formula & space group & lab value & method & remark & result \\
\hline
rhombohedral ordered Hg$_{0.5}$Zn$_{0.5}$Te & No. 160 & - & r2SCAN+rVV10 & - & largest phonon frequency in the Brillouin zone 190 cm^-1; highest LO phonon frequency at Γ 190 cm^-1; first moment of the normalized phonon density of states 104 cm^-1; Debye temperature Θ$_{D}$ based on the mean phonon frequency ⟨ω⟩ 200 K; largest phonon band gap 0 cm^-1; zero-point vibrational energy (ZPVE) 19.3 meV atom⁻¹ \\
Sr4As2O & I4/mmm & - & r2SCAN+rVV10 & - & largest phonon frequency in the Brillouin zone 459 cm^-1; highest LO phonon frequency at Γ 404 cm^-1; first moment of the normalized phonon density of states 142 cm^-1; Debye temperature Θ$_{D}$ based on the mean phonon frequency ⟨ω⟩ 273 K; largest phonon band gap 115 cm^-1; zero-point vibrational energy (ZPVE) 26.5 meV atom⁻¹ \\
anorpiment (arsenic(III) sulfide) & No. 2 & As2S3 (amorphous): Debye temperature = 450 K (calorimetric, glass, from Cp-T curves up to Tg, ±50 K, heat capacity curves) & r2SCAN+rVV10 & - & largest phonon frequency in the Brillouin zone 395 cm^-1; first moment of the normalized phonon density of states 208 cm^-1; Debye temperature Θ$_{D}$ based on the mean phonon frequency ⟨ω⟩ 399 K; largest phonon band gap 106 cm^-1; zero-point vibrational energy (ZPVE) 38.7 meV atom⁻¹; specific heat capacity at constant volume c$_{V}$ (T = 298 K) 0.456 J/g·K \\
orthoenstatite-type magnesium metagermanate & - & - & r²SCAN & - & largest phonon frequency in the Brillouin zone 921 cm^-1; highest LO phonon frequency at Γ 921 cm^-1; first moment of the normalized phonon density of states 417 cm^-1; Debye temperature Θ$_{D}$ based on the mean phonon frequency ⟨ω⟩ 799 K; largest phonon band gap 96 cm^-1; zero-point vibrational energy (ZPVE) 77.5 meV atom⁻¹ \\
monoclinic Mn$_{3}$Ga$_{2}$O$_{8}$ & No. 12 & - & r2SCAN+U & - & largest phonon frequency in the Brillouin zone 797 cm^-1; highest LO phonon frequency at Γ 797 cm^-1; first moment of the normalized phonon density of states 399 cm^-1; Debye temperature Θ$_{D}$ based on the mean phonon frequency ⟨ω⟩ 766 K; largest phonon band gap 13 cm^-1; zero-point vibrational energy (ZPVE) 74.2 meV atom⁻¹ \\
rhombohedral LiNbF$_{6}$ (lithium hexafluoroniobate) & No. 148 & - & r²SCAN & - & largest phonon frequency in the Brillouin zone 716 cm^-1; highest LO phonon frequency at Γ 716 cm^-1; first moment of the normalized phonon density of states 300 cm^-1; Debye temperature Θ$_{D}$ based on the mean phonon frequency ⟨ω⟩ 576 K; largest phonon band gap 144 cm^-1; zero-point vibrational energy (ZPVE) 55.9 meV atom⁻¹ \\
trigonal ZnCoTeO$_{6}$ & No. 163 & - & r2SCAN+U & - & largest phonon frequency in the Brillouin zone 720 cm^-1; highest LO phonon frequency at Γ 711 cm^-1; first moment of the normalized phonon density of states 401 cm^-1; Debye temperature Θ$_{D}$ based on the mean phonon frequency ⟨ω⟩ 770 K; largest phonon band gap 20 cm^-1; zero-point vibrational energy (ZPVE) 74.7 meV atom⁻¹ \\
monoclinic ordered MgTe$_{0.5}$Se$_{0.5}$ & No. 8 & - & r2SCAN+rVV10 & - & largest phonon frequency in the Brillouin zone 322 cm^-1; highest LO phonon frequency at Γ 322 cm^-1; first moment of the normalized phonon density of states 176 cm^-1; Debye temperature Θ$_{D}$ based on the mean phonon frequency ⟨ω⟩ 337 K; largest phonon band gap 79 cm^-1; zero-point vibrational energy (ZPVE) 32.7 meV atom⁻¹ \\
triclinic MgFeV(P$_{2}$O$_{7}$)$_{2}$ & No. 1 & - & r2SCAN+U & - & largest phonon frequency in the Brillouin zone 1264 cm^-1; highest LO phonon frequency at Γ 1262 cm^-1; first moment of the normalized phonon density of states 514 cm^-1; Debye temperature Θ$_{D}$ based on the mean phonon frequency ⟨ω⟩ 985 K; largest phonon band gap 131 cm^-1; zero-point vibrational energy (ZPVE) 95.5 meV atom⁻¹ \\
orthorhombic TiAsTe & No. 71 & - & r²SCAN & may be too low, without LO-TO splitting & largest phonon frequency in the Brillouin zone 297 cm^-1 \\
tetragonal Ba$_{5}$Gd$_{8}$Zn$_{4}$O$_{21}$ & No. 87 & - & r²SCAN & - & largest phonon frequency in the Brillouin zone 596 cm^-1; highest LO phonon frequency at Γ 586 cm^-1; first moment of the normalized phonon density of states 260 cm^-1; Debye temperature Θ$_{D}$ based on the mean phonon frequency ⟨ω⟩ 498 K; largest phonon band gap 0 cm^-1; zero-point vibrational energy (ZPVE) 48.3 meV atom⁻¹ \\
Cs2Au2TiTe4 & C222 & - & r2SCAN+rVV10 & - & largest phonon frequency in the Brillouin zone 280 cm^-1; highest LO phonon frequency at Γ 275 cm^-1; first moment of the normalized phonon density of states 100 cm^-1; Debye temperature Θ$_{D}$ based on the mean phonon frequency ⟨ω⟩ 191 K; largest phonon band gap 104 cm^-1; zero-point vibrational energy (ZPVE) 18.5 meV atom⁻¹ \\